{"formula": "TcNpB4", "sg": "#55", "xc": "r²SCAN", "remark": "the magnetic order is undecided", "net moment [μB/formula unit]": 3.04}
{"formula": "Cd2PCl", "sg": "#122", "xc": "r²SCAN", "magnetic moment per formula unit [μB]": 0.00}
{"formula": "TiPtTe4", "sg": "P2/m", "xc": "PBE+D3(BJ)", "net moment per formula unit [μB]": 0.23}
{"formula": "copper(II) aluminate", "sg": "#227", "xc": "LAK", "net moment [μB/formula unit]": 1.00}
{"formula": "HgCu2Sr2", "sg": "#166", "xc": "PBEsol", "magnetic moment [μB per formula unit]": 0.00}
{"formula": "NiPrH4", "sg": "#63", "xc": "r²SCAN", "remark": "4f moments left out", "net magnetic moment [μB per formula unit]": 0.00}
{"formula": "Li3FeSi2O7", "sg": "P63", "xc": "r²SCAN", "total magnetic moment [μB/formula unit]": 1.67}
{"formula": "Li2MnH4", "sg": "Cmmm", "xc": "r2SCANh", "total magnetic moment per formula unit [μB]": 0.00}
{"formula": "BeCs2SiO4", "sg": "#8", "xc": "r2SCAN+rVV10", "net magnetic moment per f.u. [μ_B]": 0.00}
{"formula": "dimolybdenum trioxide", "sg": "#206", "xc": "r2SCAN+U", "magnetic moment [μB/formula unit]": 0.00}
{"formula": "CrAg5Si2O8", "sg": "#5", "xc": "r²SCAN", "remark": "another spin order may be lower", "net moment per formula unit [μB]": 3.01}
{"formula": "V4I3Br5", "sg": "#8", "xc": "HSE06+D3(BJ)", "remark": "not the ground state", "total spin moment [μB per formula unit]": 12.0}